Computed values

Formula, Symmetry, Case, Functional, Remark, Result
Mo (110) (Im-3m) on top of ScPO₄ (110) (I4₁/amd), -, -, r²SCAN+rVV10 with HSE06 band edges, this method failed a lab check: a barrier's change between two metals on one substrate, electron barrier 1.91 eV; hole barrier 4.80 eV
Ni₁₂P₇Pr₂, P-6, -, r2SCAN, -, interband ε2 (0.5 eV) 92; interband ε2 (0.75 eV) 54; interband ε2 (1 eV) 42; interband ε2 (1.25 eV) 30; interband ε2 (1.5 eV) 20; interband ε2 (2 eV) 14
F-43m BP(110) on F-43m AlSb(110), -, -, r²SCAN+rVV10, -, work of separation 1.45 J/m²; shortest distance across 2.24 Å; interface dipole 1.01 eV
Ag₅F₈In, C2/m, -, HSE06, -, electronic permittivity 2.74; refractive index 1.65; birefringence 0.016; reflectance below the gap 0.061; electronic polarisability 19.2 Å³ per formula unit
F₆GaIn, R-3, -, MN15-L, -, mean electron effective mass 0.45 electron masses
CuK₂NbS₄, Fddd, -, r²SCAN+rVV10, -, field gradient Vzz (K) 1.00 ×10²¹ V/m²; field gradient's asymmetry (K) 0.81; quadrupole coupling size (K) 1.45 MHz; highest NQR line (K) 0.802 MHz; field gradient Vzz (Cu) -1.83 ×10²¹ V/m²; field gradient's asymmetry (Cu) 0.31
Pt2NiGe, Fmmm, -, r2SCAN, "metallic, and in good metals electrons carry most of the heat", bulk over shear modulus 3.44; longitudinal sound speed 4.36 km/s; transverse sound speed 1.99 km/s; mean sound speed 2.25 km/s; Debye temperature 278 K; minimum lattice thermal conductivity 0.80 W/(m K)
Y5Sc4Mg, P2/m, -, r2SCAN, -, nearest neighbours (Y–Mg) 3.15 Å; nearest neighbours (Y–Sc) 3.27 Å; nearest neighbours (Sc–Sc) 3.35 Å
Ta4Rh5Sb5, I-4, at 600 K, r2SCAN, -, frequency below which heat is carried (50%) 45 cm-1; frequency below which heat is carried (90%) 107 cm-1
CaCoGa₃, Pnma, -, r2SCAN, -, mean Bader charge (Ca) 1.33 e; mean Bader charge (Co) -0.62 e; mean Bader charge (Ga) -0.23 e
F₉PbTl₃Zn₂, P-3m1, -, r2SCAN, -, energy above hull 26 meV/atom; cohesive energy 3.63 eV/atom; density 7.63 g/cm³; formation energy with spin-orbit coupling -2.240 eV/atom
Ga₃Mo₂Zn₉, P-3m1, -, r2SCAN, -, interband ε2 (0.5 eV) 32; interband ε2 (0.75 eV) 13; interband ε2 (1 eV) 7.2; interband ε2 (1.25 eV) 7.1; interband ε2 (1.5 eV) 11; interband ε2 (2 eV) 10
Ba₃O₁₈P₄V₂, P-1, "Ba-site K (K_{Ba}), 2i site at (0.42, 0.79, 0.41)", r²SCAN with HSE06 band edges, further charges may be stable, unpaired electrons (charge 0) 1; unpaired electrons (charge -1) 0.00
BaO₃P, Fm-3m, -, MACE-MPA-0 (machine-learned potential), -, volume 13 Å³ per atom
PbCd3Se4, Cm, -, r²SCANh, -, calculated band gap 1.8 eV
CoF₆Li₂Zn, R3, -, r²SCAN+U, -, electron density of states mass 49 m_e; effective density of conduction states at 300 K 8.6e+21 per cm³; distance to the next conduction band of its spin 0.51 eV; distance to the conduction bottom of the other spin 0.32 eV; hole mass 24 m_e; hole density of states mass 21 m_e